Simulation summary

| formula | space group | theory | result |
|---|---|---|---|
| hexagonal Ti5SiSb3 | P63/mcm, no. 193 | r2SCAN | density of states at the Fermi level with spin-orbit coupling 0.50 per eV per atom |
| tetragonal SrIrIn6 | P4/mmm, no. 123 | r2SCAN | density of states at the Fermi level with spin-orbit coupling 0.34 per eV per atom |
| orthorhombic La2Pt8Ge | Amm2, no. 38 | r2SCAN | density of states at the Fermi level with spin-orbit coupling 0.47 per eV per atom |
| monoclinic WOI2Br2 | C2/m, no. 12 | r2SCAN+rVV10 | density of states at the Fermi level with spin-orbit coupling 0.09 per eV per atom |
| CoPt5P | P4/mmm | r2SCAN | density of states at the Fermi level with spin-orbit coupling 0.43 per eV per atom; E_coh (SOC) 5.09 eV per atom |
| MoMnPt2 | P4/mmm | r2SCAN | density of states at the Fermi level with spin-orbit coupling 0.40 per eV per atom |
| trigonal SnNb6S8 | P-3, no. 147 | r2SCAN | density of states at the Fermi level with spin-orbit coupling 0.14 per eV per atom |
| tetragonal Zr2Pt9Ga | P4/mmm, no. 123 | r2SCAN | density of states at the Fermi level with spin-orbit coupling 0.34 per eV per atom |
| tetragonal HfPd9Al2 | P4/mmm, no. 123 | r2SCAN | density of states at the Fermi level with spin-orbit coupling 0.53 per eV per atom |
| tetragonal Pd5Pt4Al4 | I4/m, no. 87 | r2SCAN | density of states at the Fermi level with spin-orbit coupling 0.37 per eV per atom |
| rhombohedral Rb3Pu3SnTe8 | R-3m, no. 166 | r2SCAN+rVV10 | density of states at the Fermi level with spin-orbit coupling 0.88 per eV per atom |
| orthorhombic CeIrAl | Pnma, no. 62 | r2SCAN | density of states at the Fermi level with spin-orbit coupling 0.95 per eV per atom |